First-principles data

Calculations on ordered InSe<sub>0.5</sub>S<sub>0.5</sub> (R3m) with PET-OMAD-S+D3(BJ) (machine-learned potential) yield a mean atomic volume of 26 Å³ per atom. Calculations on YCu<sub>5</sub>S<sub>4</sub> (P-1) (no spin) with PBE yield a mean atomic volume of 17 Å³ per atom.